Crystal	Space group	Functional	Result
Cd3SeTe2	P-3m1	PET-MAD-S 1.6 (machine-learned potential)	volume of the unit cell (12 atoms) 316.6 Å³
C6H16B10	P-1	r2SCAN+rVV10	volume of the conventional unit cell 560.0 Å³; number of formula units Z 2
sulvanite-type TaCu3Se4	-	r2SCANh	unit cell volume 183.2 Å³; number of atoms in the cell 8
Mg6SeS5	P-62m	DFT-r2SCAN	unit cell volume (12 atoms) 218.0 Å³
MnP-type WP	Pnma	DFT-PBEsol	unit cell volume (8 atoms) 114.2 Å³
Sc6Bi2SbS3	C2/m	r2SCAN+SOC	unit cell volume (Z = 2) 520.0 Å³; volume per atom 21.67 Å³
zinc-blende SnGe	-	SCAN	unit cell volume 230.6 Å³; number of formula units Z 4; volume per atom 28.82 Å³
Ti2Ca2O5	P4/mmm	DFT (LDA)	conventional cell volume (Z = 1) 103.8 Å³
Sr4AsBiO	I4mm	DFT-HSE06	volume of the unit cell (Z = 2) 418.3 Å³
LiV4S8	P-3m1	DFT-PBEsol	unit cell volume 216.3 Å³; number of formula units Z 1; volume per atom 16.64 Å³
Zn4PbTe5	I4/mmm	optPBE-vdW	conventional cell volume 546.5 Å³; number of formula units Z 2
SnBe2Ag2S5	P2_1/c	r2SCAN+rVV10	unit-cell volume (40 atoms) 775.2 Å³; volume per atom 19.38 Å³